First-principles data

| compound | space group | functional | result |
|---|---|---|---|
| tetragonal GeNb2GaSb2 | P-4m2 | r²SCAN | unit cell volume 114.7 Å³; number of formula units Z 1 |
| tetragonal Mg3NbAu4 | P4/mmm | HISS | unit cell volume (8 atoms) 139.6 Å³ |
| WSeS | Pnma | r²SCAN | unit cell volume (12 atoms) 247.4 Å³ |
| AgSbO3 | Fd-3m | r²SCAN | unit cell volume 1083 Å³; number of formula units Z 16 |
| TaHfSi2P2 | P4mm | AM05 | unit cell volume (Z = 1) 92.54 Å³ |
| NbMoWSSe5 | Cm | r2SCAN+D3(BJ) | unit cell volume (18 atoms) 368.2 Å³ |
| Ti5Ge3 | P63/mcm | revPBE | unit cell volume (16 atoms) 264.3 Å³ |
| PtCuAl | P3m1 | GGA-PBE | unit cell volume 42.98 Å³; number of atoms in the cell 3; volume per atom 14.33 Å³ |
| tetragonal ScAu | P4/nmm | HSE | unit cell volume (4 atoms) 81.93 Å³ |
| InAl2AsSb2 | Cm | LDA | unit cell volume 333.8 Å³; number of atoms in the cell 12 |
| monoclinic Ce5UN6 | C2/m | r²SCAN | unit cell volume 385.4 Å³; number of atoms in the cell 24; volume per atom 16.06 Å³ |
| tetragonal AgCd2AlTe4 | I-4 | r²SCAN | unit cell volume 526.1 Å³; number of atoms in the cell 16 |
| monoclinic NiRhCo8Pt | Cm | GGA-PBEsol | unit cell volume (Z = 2) 247.7 Å³; volume per atom 11.26 Å³ |
| orthorhombic SrAuO2 | Cmmm | SevenNet-0 (machine-learned potential) | unit cell volume 260.5 Å³; number of formula units Z 4; volume per atom 16.28 Å³ |
| trigonal Ti3CrSe8 | P-3m1 | r2SCAN+rVV10 | unit cell volume (12 atoms) 260.0 Å³; volume per atom 21.67 Å³ |
| tetragonal Sr2AlNbO6 | P4/mmm | GGA-PBE | unit cell volume 123.3 Å³; number of formula units Z 1 |
| monoclinic MgZr2N3 | C2/c | r²SCAN | unit cell volume (Z = 4) 277.9 Å³ |
| orthorhombic Ba2PdSn6 | Amm2 | r²SCAN | unit cell volume (18 atoms) 560.3 Å³; volume per atom 31.13 Å³ |
| trigonal CaRu2O6 | P-31m | r²SCAN | unit cell volume (9 atoms) 113.9 Å³ |
| orthorhombic Na2CaMgSb2 | Pmc21 | r2SCAN+rVV10 | unit cell volume (Z = 2) 330.6 Å³ |
| Hf4S5 | I4/m | r2SCAN+rVV10 | unit cell volume (18 atoms) 324.4 Å³ |
| cubic Ba3AlO | Pm-3m | LAK | unit cell volume 168.7 Å³; number of formula units Z 1 |
| BaBi3Fe3TiO12 | P1 | r²SCAN | unit cell volume 271.6 Å³; number of atoms in the cell 20 |
| cubic ScCu5 | F-43m | HSE | unit cell volume 329.2 Å³; number of atoms in the cell 24 |
| HfTi4N | C2/c | r²SCAN | unit cell volume 379.4 Å³; number of atoms in the cell 24 |
| rhombohedral CsCrTe2 | R3m | GGA-PBEsol | unit cell volume (hexagonal axes, 12 atoms) 373.0 Å³ |
| Sc4Rh8Zn2AlGa | I4/mmm | GGA-PBEsol | unit cell volume 468.5 Å³; number of formula units Z 2; volume per atom 14.64 Å³ |
| monoclinic NiW2O6 | P21/c | HSE | unit cell volume 389.9 Å³; number of formula units Z 4 |
| triclinic ZrS2Br2 | P-1 | PET-OMAD-S+D3(BJ) (machine-learned potential) | unit cell volume (Z = 2) 237.1 Å³ |
| W3TaS2Se6 | P3m1 | PBE+D3(BJ) | unit cell volume (Z = 1) 234.5 Å³; volume per atom 19.55 Å³ |
| triclinic CuNi2SbO6 | P1 | r2SCAN+U | unit cell volume 103.5 Å³; number of atoms in the cell 10; volume per atom 10.35 Å³ |
| Heusler Rh2CuSn | Fm-3m | RPBE | unit cell volume (Z = 4) 245.6 Å³ |